With r²SCAN, we obtain for tetragonal magnesium mercury zinc selenide (Mg₂HgZn₂Se₅) in I4̄m2 a n (E ⊥ c) of 2.485 and a n_c of 2.401.
With r²SCAN, we obtain for tetragonal ordered Cd₀.₅Zn₀.₅S in P4̄m2 a n (E ⊥ c) of 2.339 and a n_c of 2.356.